Task: estimate the DFT (PBEsol) result for Ti5Sn2H8 (P4/mmm, No. 123).
Answer: cell volume V 148.7 Å³ and number of formula units Z 1

Q: What does DFT (PBEsol) give for In3Ga2As5 (C2, No. 5)?
A: The cell volume is 518.6 Å³ and the number of atoms in the cell is 20.

Task: estimate the MACE-MPA-0 (machine-learned potential) result for VSi (F-43m, No. 216).
Answer: unit cell volume 179.4 Å³, number of atoms in the cell 8 and volume per atom 22.42 Å³

Task: estimate the DFT (PBE) result for Zr2Re3Ru (P63/mmc, No. 194).
Answer: unit cell volume (12 atoms) 207.7 Å³

Q: What does SevenNet-0 (machine-learned potential) give for Ac2NOBr (I-4m2)?
A: The unit-cell volume (10 atoms) is 251.1 Å³.

Q: What does r2SCAN+rVV10 give for C8H24Br3N4O4Pd (C2)?
A: The unit cell volume is 820.2 Å³ and the number of atoms in the cell is 88.

Task: estimate the PET-OMAD-S (machine-learned potential) result for VNb2N3 (P-6m2).
Answer: unit cell volume (6 atoms) 59.73 Å³

Task: estimate the DFT (r2SCAN) result for Ca2Mg2Ni15 (R-3m, No. 166).
Answer: unit cell volume (hexagonal axes) 733.6 Å³ and number of atoms in the cell 57

Task: estimate the DFT (PBEsol) result for Fe2Co2Ni (I4mm, No. 107).
Answer: volume of the conventional unit cell 107.0 Å³, number of formula units Z 2 and volume per atom 10.70 Å³

Q: What does r2SCAN+D3(BJ) give for Ba4AgAs (P2/m, No. 10)?
A: The cell volume V (6 atoms) is 305.2 Å³.

Q: What does DFT (PBEsol) give for RbVBr3 (P63/mmc) (remark: not the ground state)?
A: The conventional cell volume (Z = 2) is 294.3 Å³ and the volume per atom is 29.43 Å³.

Q: What does DFT (PBEsol) give for Ta2Si (Pnma)?
A: The unit cell volume (12 atoms) is 192.3 Å³ and the volume per atom is 16.02 Å³.

Task: estimate the DFT (r2SCAN) result for CdHg2Zn2Te5 (Imm2, No. 44).
Answer: cell volume 651.4 Å³ and number of formula units Z 2

Task: estimate the DFT (LDA) result for AgCa2AlTe4 (I-42m, No. 121).
Answer: volume of the unit cell 559.9 Å³ and number of atoms in the cell 16

Q: What does DFT (r2SCAN) give for Na3Cu4S4 (Pbam, No. 55)?
A: The cell volume (Z = 2) is 386.5 Å³.

Task: estimate the DFT (PBE) result for CdZnO2 (P3m1, No. 156).
Answer: conventional cell volume 57.86 Å³, number of atoms in the cell 4 and volume per atom 14.46 Å³

Task: estimate the DFT (r2SCAN) result for Ni2In-type Co2Ge.
Answer: unit-cell volume (6 atoms) 67.01 Å³ and volume per atom 11.17 Å³

Q: What does r2SCAN+rVV10 give for InTa2S4 (Pmm2)?
A: The unit cell volume (Z = 1) is 150.4 Å³.

Task: estimate the DFT (r2SCAN) result for NbTa2Fe3 (P4/mmm, No. 123).
Answer: unit cell volume 86.59 Å³ and number of formula units Z 1

Q: What does PBE+D3(BJ) give for As2Te3 (C2/m, No. 12)?
A: The volume of the conventional unit cell (Z = 4) is 548.4 Å³ and the volume per atom is 27.42 Å³.

Task: estimate the DFT (PBE) result for In2AlSbAs2 (Cm, No. 8).
Answer: unit cell volume (Z = 2) 353.8 Å³

Task: estimate the r2SCAN+rVV10 result for Tl3TaS4 (I-43m, No. 217).
Answer: unit cell volume 448.0 Å³, number of formula units Z 2 and volume per atom 28.00 Å³

Task: estimate the DFT (r2SCAN) result for Sc4Pd2In5 (Pbam, No. 55).
Answer: volume of the unit cell 465.7 Å³ and number of atoms in the cell 22

Q: What does SevenNet-l3i5 (machine-learned potential) give for MgCdZn4Se6 (P3m1)?
A: The volume of the conventional unit cell (12 atoms) is 302.5 Å³ and the volume per atom is 25.21 Å³.

Task: estimate the DFT (r2SCAN) result for Cs24LaPr7Sb16O48 (P-3m1).
Answer: unit cell volume 2245 Å³ and number of formula units Z 1

Q: What does SevenNet-0 (machine-learned potential) give for Cu2Fe5Pd (Imm2)?
A: The unit cell volume is 196.7 Å³, the number of formula units Z is 2 and the volume per atom is 12.29 Å³.

Task: estimate the PBEsol+U result for KPdF3 (Pm-3m).
Answer: cell volume V 75.70 Å³ and number of formula units Z 1

Task: estimate the DFT (r2SCAN) result for GaSiP3 (Pnma, No. 62).
Answer: conventional cell volume 402.8 Å³, number of atoms in the cell 20 and volume per atom 20.14 Å³

Task: estimate the DFT (r2SCAN) result for Zr8C2O (C2/m, No. 12).
Answer: cell volume V (Z = 2) 399.3 Å³

Q: What does r2SCAN+SOC give for LaYCu2S2Te2 (Pc, No. 7)?
A: The conventional cell volume is 364.4 Å³, the number of atoms in the cell is 16 and the volume per atom is 22.78 Å³.

Task: estimate the DFT (r2SCAN) result for InGaS2 (I222, No. 23).
Answer: volume of the unit cell 375.4 Å³ and number of formula units Z 4

Task: estimate the hybrid DFT (HSE06) result for Zn2MnTa2O8 (C2/c, No. 15).
Answer: cell volume 603.2 Å³ and number of formula units Z 4